DFT results

According to r²SCAN, AuZnSb2 [Cm] has a states at Fermi level with spin-orbit coupling of 0.36 per eV per atom. At the r2SCAN+rVV10 level, Nb2Te3 [C2/m] shows a states at Fermi level with spin-orbit coupling of 0.39 per eV per atom. At the r²SCAN level, V4AuGaC2 [P-6m2] shows a states at Fermi level with spin-orbit coupling of 0.46 per eV per atom. According to r²SCAN, Zr6PtIn2 [P-62m] has a states at Fermi level with spin-orbit coupling of 0.86 per eV per atom.